Formula & Symmetry & Method & Result \\
\hline
BiSc2F3 & P4/nmm & r2SCAN+rVV10 & volume of the conventional unit cell (12 atoms) 182.8 Å³; volume per atom 15.23 Å³ \\
Ag$_{5}$SbO$_{4}$S & P4/nmm & r2SCAN & unit cell volume (Z = 2) 373.4 Å³; volume per atom 16.97 Å³ \\
Cs8PbSn3Te12 & P2/m & HSE06+D3 & unit-cell volume 1925 Å³; number of atoms in the cell 48; volume per atom 40.11 Å³ \\
B2 RuAl & Pm-3m & PBEsol & unit cell volume (2 atoms) 26.37 Å³ \\
Mo$_{4}$W$_{5}$Ta & P4/mmm & r2SCAN & unit-cell volume (Z = 1) 160.5 Å³ \\
HfSc$_{2}$O$_{5}$ & Cmcm & HSE06 & unit-cell volume 428.5 Å³; number of atoms in the cell 32 \\
zinc-blende tin carbide & - & r2SCAN & volume of the unit cell (Z = 4) 128.9 Å³; volume per atom 16.11 Å³ \\
strontium tellurite & P2$_{1}$/c & r2SCANh & cell volume 1363 Å³; number of formula units Z 16 \\
Mg$_{4}$OF$_{6}$ & P4$_{2}$/nmc & SevenNet-0 (machine-learned potential) & unit cell volume (Z = 2) 236.0 Å³ \\
Fe3RhAs8 & P2/m & r2SCAN & unit cell volume 189.5 Å³; number of atoms in the cell 12 \\
Ga$_{2}$SiO$_{3}$ & P-31m & r2SCAN & volume of the unit cell (Z = 2) 149.8 Å³; volume per atom 12.48 Å³ \\
BaFe2O4 & P63 & r2SCAN & unit-cell volume 891.5 Å³; number of atoms in the cell 56; volume per atom 15.92 Å³ \\